Calculated properties

## rutile-type IrO2, +2% uniaxial deformation along [100]
r2SCAN meta-GGA results
resistivity ρ at 300 K: 8.7 μΩ-cm
measured: unstrained IrO2 (rutile, P42/mnm): resistivity = 49 μΩ cm (300 K)

## Y5RhIn4 [P4/mmm]
r2SCAN meta-GGA results
stiffness matrix element C11: 92.1 GPa
stiffness matrix element C12: 52.4 GPa
stiffness matrix element C13: 59.9 GPa
stiffness matrix element C33: 86.3 GPa
stiffness matrix element C44: 43.8 GPa
stiffness matrix element C66: 39.1 GPa

## FeSi4As4 [P1], V_As, 1a site at (0.16, 0.02, 0.31)
r2SCAN with HSE06 band edges results
remark: further charges may be stable
emission bandwidth at 300 K for hole capture by a center of charge -1: 0.22 eV

## Sc2S3 [C2/m], hole carriers
r2SCAN+SOC results
thermopower at 900 K for a doping level of 1e+18 cm⁻³: 682 uV/K
thermopower at 900 K for a doping level of 1e+19 cm⁻³: 490 uV/K
thermopower at 900 K for a doping level of 1e+20 cm⁻³: 297 uV/K
thermopower at 900 K for a doping level of 1e+21 cm⁻³: 133 uV/K